Simulation summary

According to r2SCAN, Ba3Pd3Cu (C2/m) has a computed E_gap of 0.00 eV.
According to r2SCAN, Na2CaGeCl6 (R3) (P = 1 GPa) has an a-axis lattice constant of 6.853 Å, a lattice constant c of 18.36 Å, a mass density of 2.478 g/cc, an average nearest-neighbor distance of 2.678 Å, a d_min(Ge–first shell) of 2.653 Å and a longest Ge–neighbour distance in the first coordination sphere of 2.685 Å.